DFT results

Compound  Space group  Theory  Result
triclinic CrMgLa2O6  P-1, #2  r2SCAN+U  stiffness coefficient c45 19.9 GPa; stiffness coefficient c46 1.8 GPa; stiffness coefficient c56 -0.2 GPa
hexagonal CsC8  P6/mmm, #191  r2SCAN meta-GGA  stiffness coefficient c11 587 GPa; stiffness coefficient c12 83.3 GPa; stiffness coefficient c13 5.1 GPa; stiffness coefficient c33 52.9 GPa; stiffness coefficient c44 3.7 GPa
cubic MgCa3Sr  Pm-3m, #221  r2SCAN meta-GGA  stiffness coefficient c11 21.1 GPa; stiffness coefficient c12 16.2 GPa; stiffness coefficient c44 10.4 GPa
orthorhombic Cr2PrB6  Immm, #71  r2SCAN meta-GGA  stiffness coefficient c44 212 GPa; stiffness coefficient c55 203 GPa; stiffness coefficient c66 204 GPa